clinopyroxene ZnSiO3 in C2/c | DFT-HSE06 | computed E_g (direct) 5.70 eV | computed band gap with SOC 5.55 eV
rhombohedral NaInNbP₃O₁₂ in No. 161 | DFT-r2SCAN | computed E_g (direct) 3.07 eV